Calculated properties

r2SCAN gives Fr2Ga2As2O7 (Imm2) a field gradient Vzz (Ga) of -2.57 ×10²¹ V/m², a field gradient's asymmetry (Ga) of 0.05, a quadrupole coupling size (Ga) of 10.6 MHz, a highest NQR line (Ga) of 5.32 MHz, a field gradient Vzz (As) of -24.1 ×10²¹ V/m² and a field gradient's asymmetry (As) of 0.04.
r2SCAN predicts that Ti3CoBe8 (R3m) has a field gradient Vzz (Co) of -0.87 ×10²¹ V/m², a field gradient's asymmetry (Co) of 0.00, a quadrupole coupling size (Co) of 8.86 MHz and a highest NQR line (Co) of 1.90 MHz.
r²SCAN+rVV10 predicts that Cs2AgVSe4 (Fddd, No. 70) has a field gradient Vzz (Cs) of 1.68 ×10²¹ V/m², a field gradient's asymmetry (Cs) of 0.86, a quadrupole coupling size (Cs) of 0.139 MHz, a highest NQR line (Cs) of 0.027 MHz, a field gradient Vzz (Ag) of -4.57 ×10²¹ V/m² and a field gradient's asymmetry (Ag) of 0.23.
r²SCAN+rVV10 predicts that CsKPH (P3m1, No. 156) has a field gradient Vzz (Cs) of -1.98 ×10²¹ V/m², a field gradient's asymmetry (Cs) of 0.00, a quadrupole coupling size (Cs) of 0.165 MHz, a highest NQR line (Cs) of 0.035 MHz, a field gradient Vzz (K) of 4.51 ×10²¹ V/m² and a field gradient's asymmetry (K) of 0.00.
r2SCAN gives CaRhP (I4_1md, No. 109) a field gradient Vzz (P) of 1.35 ×10²¹ V/m² and a field gradient's asymmetry (P) of 0.78.
r2SCAN gives Li4Sn3Se8 (R-3m, No. 166) a field gradient Vzz (Sn) of 5.11 ×10²¹ V/m² and a field gradient's asymmetry (Sn) of 0.04.
r2SCAN gives BaPt(BO3)2 (R-3, No. 148) a field gradient Vzz (Ba) of -17.8 ×10²¹ V/m², a field gradient's asymmetry (Ba) of 0.00, a quadrupole coupling size (Ba) of 102 MHz, a highest NQR line (Ba) of 50.8 MHz, a field gradient Vzz (B) of 2.73 ×10²¹ V/m² and a field gradient's asymmetry (B) of 0.00.
r2SCAN predicts that NiRhAs4 (P2_1/c, No. 14) has a field gradient Vzz (Ni) of -2.60 ×10²¹ V/m², a field gradient's asymmetry (Ni) of 0.11, a quadrupole coupling size (Ni) of 10.2 MHz, a highest NQR line (Ni) of 5.11 MHz, a field gradient Vzz (Rh) of 0.94 ×10²¹ V/m² and a field gradient's asymmetry (Rh) of 0.30.
r²SCAN+rVV10 gives C17H15BrO (C2, No. 5) a field gradient Vzz (O) of -16.4 ×10²¹ V/m², a field gradient's asymmetry (O) of 0.37, a quadrupole coupling size (O) of 10.1 MHz, a highest NQR line (O) of 2.97 MHz, a field gradient Vzz (Br) of 72.8 ×10²¹ V/m² and a field gradient's asymmetry (Br) of 0.08.
r²SCAN+rVV10 gives RaSiAs2 (I-42d, No. 122) a field gradient Vzz (Ra) of 5.84 ×10²¹ V/m², a field gradient's asymmetry (Ra) of 0.00, a field gradient Vzz (Si) of 2.08 ×10²¹ V/m², a field gradient's asymmetry (Si) of 0.00, a field gradient Vzz (As) of 15.5 ×10²¹ V/m² and a field gradient's asymmetry (As) of 0.75.
r2SCAN predicts that LaPt4Sn2 (I4/mcm, No. 140) has a field gradient Vzz (La) of 21.9 ×10²¹ V/m², a field gradient's asymmetry (La) of 0.00, a quadrupole coupling size (La) of 109 MHz, a highest NQR line (La) of 23.3 MHz, a field gradient Vzz (Sn) of -9.61 ×10²¹ V/m² and a field gradient's asymmetry (Sn) of 0.88.
r²SCAN+rVV10 predicts that KBaYBr6 (P-31c, No. 163) has a field gradient Vzz (K) of 0.59 ×10²¹ V/m², a field gradient's asymmetry (K) of 0.00, a quadrupole coupling size (K) of 0.865 MHz, a highest NQR line (K) of 0.433 MHz, a field gradient Vzz (Ba) of 5.36 ×10²¹ V/m² and a field gradient's asymmetry (Ba) of 0.00.
r²SCAN+rVV10 predicts that PbGa2Se2S2 (Cccm) has a field gradient Vzz (Se) of -13.7 ×10²¹ V/m², a field gradient's asymmetry (Se) of 0.75, a field gradient Vzz (S) of -6.81 ×10²¹ V/m², a field gradient's asymmetry (S) of 0.84, a quadrupole coupling size (S) of 11.4 MHz and a highest NQR line (S) of 6.35 MHz.
r²SCAN+rVV10 gives YAg5Te4 (Immm, No. 71) a field gradient Vzz (Y) of -1.60 ×10²¹ V/m² and a field gradient's asymmetry (Y) of 0.93.
r²SCAN+U predicts that Cs2Cu3CoF10 (P-1, No. 2) has a field gradient Vzz (Cs) of -5.86 ×10²¹ V/m², a field gradient's asymmetry (Cs) of 0.29, a quadrupole coupling size (Cs) of 0.486 MHz, a highest NQR line (Cs) of 0.103 MHz, a field gradient Vzz (Co) of 9.46 ×10²¹ V/m² and a field gradient's asymmetry (Co) of 0.24.
r2SCAN gives Zr5AsP4 (Immm, No. 71) a field gradient Vzz (As) of -2.81 ×10²¹ V/m², a field gradient's asymmetry (As) of 0.19, a quadrupole coupling size (As) of 21.1 MHz and a highest NQR line (As) of 10.6 MHz.